Calculated properties

formula & symmetry & method & remark & result & measured \\
\hline
rutile O$_{2}$Ti & - & r²SCAN+U+rVV10 & - & G-modulus 119 GPa; elastic modulus (E) 307 GPa & shear modulus 111.5 GPa (polycrystal, 298 K, density 4250 kg/m3, read from graph), Young's modulus 283 GPa (rutile, ceramic) \\
intermetallic Mg$_{3}$Ag$_{6}$Ga & P2$_{1}$/m, no. 11 & r²SCAN & - & electronic DOS at the Fermi energy 0.26 per eV per atom & - \\
a-Hf$_{0.54}$Si$_{0.46}$O$_{x}$N$_{y}$ (N/(N+O) = 0.5) & - & r²SCAN+rVV10 & a learned potential made the glass; this method failed its lab check; its conductivities tend to be low & κ$_{AF}$ at 300 K 0.689 W m-1 K-1; thermal diffusivity (300 K) 0.305 mm²/s & - \\
ordered NaBr$_{0.5}$Cl$_{0.5}$ & Cmmm, no. 65 & MS1 & - & formation enthalpy -1.8 eV/atom & - \\
scandium indium aluminum nitride (ScIn$_{2}$AlN$_{4}$) & P4/mmm, no. 123 & GGA-PBEsol & - & hole conductivity effective mass (directional harmonic mean) 0.436 m₀; VRH shear modulus G 125.6 GPa; Young's modulus (Voigt–Reuss–Hill average) 312.0 GPa; elastic stiffness c11 331.0 GPa; elastic stiffness c12 139.0 GPa & - \\
intermetallic ZrCd$_{3}$ & Pm-3m, no. 221 & r²SCAN & - & D$_{calc}$ 8.42 g cm⁻³ & - \\
CsIn2AcBr6 & R3 & r²SCAN+rVV10 & - & ab-plane hole mass 2.1 m₀; hole effective mass along c 18 m₀ & - \\
CdNiF5 & C2/c & HSE & - & magnitude of the largest Ni magnetic moment within atomic spheres 0.86 μ_B & - \\
CoRh2O4 & Fd-3m & r²SCAN+DMFT at 600 K & - & spectral weight on magnetic ions normalised to the total at the poorer edge of the DMFT energy gap, assigned 0 if there is no gap or a broad band sets it 3 % & - \\
AsInSe & Pnma, no. 62 & r²SCAN+rVV10 & - & energy above the hull (EAH) 41 meV atom⁻¹; cohesive energy 3.22 eV/atom; D$_{calc}$ 5.56 g cm⁻³ & - \\
lanthanum platinum indium silicide (La$_{2}$Pt$_{4}$In$_{3}$Si) & P-4m2, no. 115 & r²SCAN & - & electronic DOS at the Fermi energy 0.56 per eV per atom & - \\
(C$_{4}$H$_{8}$N$_{10}$)Cl$_{2}$·2H$_{2}$O & P-1, no. 2 & r²SCAN+rVV10 & - & carbon phonon band centre 938 cm^-1; hydrogen phonon band centre 1651 cm^-1; oxygen phonon band centre 353 cm^-1; nitrogen phonon band centre 734 cm^-1; chlorine phonon band centre 134 cm^-1 & - \\